Compound; Symmetry; Method; Result
KSr3(CO3)4; R32; DFT (r2SCAN); unit-cell volume (hexagonal axes, 60 atoms) 922.8 Å³
BiSe; P21/c; DFT (LDA); unit-cell volume (8 atoms) 232.7 Å³
RhGe; Pnma; r2SCAN0; "unit-cell volume 116.9 Å³; number of formula units Z 4"
Ni12Zn3GaN3; R-3m; DFT (r2SCAN); "unit-cell volume (hexagonal axes) 597.4 Å³; number of formula units Z 3; volume per atom 10.48 Å³"
cubic Ga5Ho3O12; Ia-3d; DFT (r2SCAN); "unit-cell volume (Z = 8) 1830 Å³; volume per atom 11.44 Å³"
monoclinic Al2LaCu3O6; C2/m; DFT (r2SCAN); "unit-cell volume (Z = 2) 291.3 Å³; volume per atom 12.14 Å³"
orthorhombic TiZrPb2O6; Pmm2; DFT-PBE; "unit-cell volume 143.2 Å³; number of atoms in the cell 10"
hexagonal ordered W0.25Mo0.75S2; P-6m2; r2SCAN+rVV10; unit-cell volume (12 atoms) 216.7 Å³